[r2SCAN] rhombohedral HfTe2Tl (R-3m), (10-17) face (remark: perhaps lowered by a distortion): surface energy = 0.2 J/m^2
[r2SCAN+rVV10] rhombohedral In2Mg3Se6 (R3), (11-20) face: surface energy = 0.5 J/m^2
[r2SCAN] C15 Co2Sc, (111) face, terminated by half a layer of Co, with Sc beneath: surface energy = 2.0 J/m^2
[r2SCAN] tetragonal Ca2GaZn7 (P-4m2), (110) face: surface energy = 1.0 J/m^2
[r2SCAN] rhombohedral C3OTi4 (R-3m), (0001) face: surface energy = 1.4 J/m^2
[r2SCAN] NaBeP (P4/nmm), (100) surface, 11.2 Å film: surface energy = 0.6 J/m^2
[r2SCAN+D4] tetragonal Au2Yb (I4/mmm), (110) face, 7.8 Å film (remark: doubtful: it includes the strain energy of another functional's geometry): surface energy = 0.9 J/m^2
[SevenNet-l3i5 (machine-learned potential)] hexagonal NiSiZr (P63mc), (11-20) face, 8.0 Å film (remark: doubtful): surface energy = 1.8 J/m^2
[r2SCAN+rVV10] orthorhombic I2SeTl4 (Pbam), (210) face: surface energy = 0.3 J/m^2
[r2SCAN] monoclinic LaO4Sb (P21/c), (100) face, O-terminated, with La beneath: surface energy = 1.1 J/m^2
[PBEsol] orthorhombic MoNiSi (Pnma), (100) face, 11.9 Å film: surface energy = 3.2 J/m^2
[r2SCAN] B20 MnSi, (110) face: surface energy = 1.8 J/m^2
[r2SCAN] VMnB2 (Amm2), (111) surface: surface energy = 2.9 J/m^2
[r2SCAN] orthorhombic CrGdNiSi4Sm (Pmmn), (100) face: surface energy = 1.6 J/m^2
[r2SCAN] alpha-Mg2P2O7 (P21/c), (010) surface, ending in Mg over Mg and 2 O: surface energy = 1.1 J/m^2
[r2SCAN+rVV10] rhombohedral Ge2Os5Ti3 (R-3m), (0001) face (remark: may be polar): surface energy = 3.2 J/m^2
[r2SCAN+U] Nb2VO4 (Pnnm), (010) surface (remark: may be polar): surface energy = 1.9 J/m^2
[r2SCAN] monoclinic FeNiSi2 (P21), (010) face: surface energy = 1.8 J/m^2
[HSE12s] monoclinic AgCa2GaN (P21/m), (001) face, 7.4 Å film (remark: doubtful: it includes the strain energy of another functional's geometry): surface energy = 0.5 J/m^2
[MACE-MPA-0 (machine-learned potential)] orthorhombic O5Sr2Zn3 (Immm), (010) face, 6.3 Å film: surface energy = 0.7 J/m^2
[r2SCAN] tetragonal Au2GeMnS4 (I-4), (123) face (remark: perhaps lowered by a distortion): surface energy = 0.2 J/m^2
[r2SCAN] CaSnF6 (Fm-3m), (110) surface, ending in 2 F over CaSnF2: surface energy = 0.6 J/m^2
[r2SCAN] FeNi (C2/m), (001) surface, ending in Ni over Fe: surface energy = 2.5 J/m^2
[r2SCAN] palmierite-type O8Sr3V2, (01-18) face: surface energy = 0.8 J/m^2
[r2SCAN] Ni3Nb7O20 (Cmmm), (100) surface: surface energy = 0.8 J/m^2
[BLYP] monoclinic Ba2Cu4Zn5 (C2/m), (001) face, 12.4 Å film (remark: doubtful: it includes the strain energy of another functional's geometry): surface energy = 0.7 J/m^2
[r2SCAN] monoclinic Ca2Fe2N3 (C2/m), (11-1) face: surface energy = 1.0 J/m^2
[r2SCAN] monoclinic MgO15V6 (Cm), (010) face, MgO15V6-terminated, with MgO15V6 beneath: surface energy = 0.7 J/m^2
[r2SCAN+rVV10] monoclinic Se2Si (P21/c), (100) face, terminated by 2 Se, with Si beneath: surface energy = 0.1 J/m^2
[r2SCAN] Sr2YNbO6 (P21/c), (111) surface: surface energy = 1.2 J/m^2